Simulation summary

## Zn3Cu2Rh2 [R-3m]
r2SCAN results
volume of the unit cell (hexagonal axes): 270.7 Å³
number of atoms in the cell: 21

## VCaSiO5 [P21/c]
HSE06 results
volume of the unit cell: 362.2 Å³
number of atoms in the cell: 32

## HfRhAl2 [Cmcm]
r2SCAN results
volume of the unit cell (16 atoms): 264.8 Å³

## W3Ti3Nb2N8 [P3m1]
r2SCAN results
volume of the unit cell: 163.0 Å³
number of formula units Z: 1

## Al6CuRu3 [Amm2]
r2SCAN+D3(BJ)-ATM results
volume of the unit cell: 268.6 Å³
number of formula units Z: 2

## Sr2STe [R3m]
r2SCAN results
volume of the unit cell (hexagonal axes): 391.8 Å³
number of formula units Z: 3

## InAsSSe3 [P1]
AM05 results
volume of the unit cell: 173.0 Å³
number of formula units Z: 1

## Zn3SeS2 [Cc]
r2SCAN results
volume of the unit cell (Z = 4): 493.7 Å³

## InP [P42/mnm]
r2SCAN results
volume of the unit cell (8 atoms): 217.0 Å³

## rock-salt TiC [Fm-3m]
LDA results
volume of the unit cell (8 atoms): 77.66 Å³

## GaNi2Cr [Pm-3m]
PBEsol results
remark: not the ground state
volume of the unit cell: 187.1 Å³
number of formula units Z: 4
volume per atom: 11.69 Å³

## ZnSi2O5 [Cmcm]
r2SCAN results
volume of the unit cell: 306.5 Å³
number of atoms in the cell: 32

## MnP-type IrSi [Pnma]
r2SCAN results
volume of the unit cell (8 atoms): 113.4 Å³

## AgCuGa2Se4 [Amm2]
HSE06 results
volume of the unit cell (16 atoms): 377.9 Å³

## AlGa2YN4 [P3m1]
PET-MAD-S 1.6 (machine-learned potential) results
volume of the unit cell: 101.6 Å³
number of formula units Z: 1

## ordered CaZnGe0.5Sn0.5 [P-6m2]
r2SCAN results
volume of the unit cell (6 atoms): 140.4 Å³
volume per atom: 23.41 Å³